Calculated properties

F₆KLi₂Rh (C2/c); DFT-r2SCAN; unit cell volume: 513.6 Å³; number of formula units Z: 4
Y2Ir3Cu (P4332); DFT-r2SCAN; volume of the unit cell (Z = 4): 417.1 Å³
AgCuIn₂SSeTe₂ (P1); r²SCAN0; unit cell volume (8 atoms): 223.5 Å³
α-AlAsO₄; DFT-PBE; cell volume (Z = 3): 261.7 Å³
Lu2(O2)F4 (P-1); DFT-r2SCAN; conventional cell volume (8 atoms): 108.8 Å³
Al₄Ti₃W (C2/m); EAM (force field); unit-cell volume: 278.0 Å³; number of atoms in the cell: 16
Al3P2As (I-4m2); DFT-PBEsol; unit cell volume: 255.0 Å³; number of formula units Z: 2
Ni₂Se₃ (R-3); DFT-r2SCAN; cell volume (hexagonal axes, Z = 6): 520.3 Å³